DFT results

compound & space group & method & remark & result \\
\hline
InBiSb2Se6 & Cm & HSE06+D3 & - & unit cell volume 549.0 Å³; number of atoms in the cell 20 \\
HgCuPCl & I4/mmm & r²SCAN+rVV10 & - & unit cell volume 335.7 Å³; number of atoms in the cell 16 \\
Ti2C & Pnma & r²SCAN+D3(BJ)-ATM & - & unit cell volume 157.3 Å³; number of formula units Z 4 \\
hexagonal WC & P-6m2 & GGA-PBEsol & - & unit cell volume 20.71 Å³; number of formula units Z 1 \\
Rh2Mn2Ca2As3P & C2 & GGA-PBEsol & doubtful: it relaxed to a cell whose proportions differ from the given one's by over 8% & unit cell volume 330.3 Å³; number of atoms in the cell 20 \\
WTeO6 & P4mm & GGA-PBE & - & unit cell volume 116.1 Å³; number of atoms in the cell 8 \\
Th2CeO4Se2 & I4/mmm & r²SCAN & - & unit cell volume (18 atoms) 311.8 Å³; volume per atom 17.32 Å³ \\
Pd2Se3 & Pbcn & r²SCAN & - & unit cell volume 395.0 Å³; number of atoms in the cell 20 \\